First-principles data

formula  space group  system  functional  result
orthorhombic Mg3CdO4  Cmmm, orthorhombic  -  r2SCAN shifted to the HSE06 gap  refractive index at 589 nm (along a) 1.87; refractive index at 589 nm (along b) 1.86; refractive index at 589 nm (along c) 1.84
trigonal Ta9Ir2Cu  P-3c1, trigonal  (02-21) face  r²SCAN  surface energy 2.88 J/m²
trigonal LuSnSbO6  P312, trigonal  -  r²SCAN  volume 12.7 Å³ per atom
monoclinic Li2Cr(PO4)2  Cc, monoclinic  -  r2SCAN+U  energy above hull 52 meV/atom; density 2.73 g/cm³